orthorhombic Ag3ClI2 (Cmcm, orthorhombic) by r2SCAN+rVV10 => cell volume 622.8 Å³, number of atoms in the cell 24, volume per atom 25.95 Å³
rhombohedral C4OTa3Zr2 (R-3m, rhombohedral) by r2SCAN => cell volume (hexagonal axes) 350.1 Å³, number of atoms in the cell 30, volume per atom 11.67 Å³
Au2HgSiS2Se2 (Fmm2) by PET-MAD-S 1.6+D3(BJ) (machine-learned potential) => cell volume 741.0 Å³, number of formula units Z 4
rhombohedral AgBiSe2 (R-3m) by r2SCAN+D4 => cell volume (hexagonal axes, Z = 3) 293.9 Å³
Cs2PrTe2I (P-3m1) by r2SCAN => cell volume 278.5 Å³, number of formula units Z 1
orthorhombic Ca3Lu2Ni6Y (Cmmm, orthorhombic) by r2SCAN => cell volume (24 atoms) 455.1 Å³, volume per atom 18.96 Å³
monoclinic AlGa2O6Sc (C2/c, monoclinic) by r2SCAN => cell volume (Z = 4) 429.5 Å³, volume per atom 10.74 Å³
orthorhombic BaBr3Rb (Pnma, orthorhombic) by r2SCAN+rVV10 => cell volume 744.6 Å³, number of atoms in the cell 20
rock-salt lead(II) telluride (Fm-3m, cubic) by r2SCAN => cell volume (Z = 4) 279.2 Å³, volume per atom 34.90 Å³
La12ScMg3 (P4/mmm) by r2SCAN => cell volume (16 atoms) 549.9 Å³, volume per atom 34.37 Å³
orthorhombic H3Li2Na (Immm, orthorhombic) by r2SCANh => cell volume 122.6 Å³, number of formula units Z 2
hexagonal GeSn (P63mc, hexagonal) by PBEsol => cell volume (4 atoms) 113.9 Å³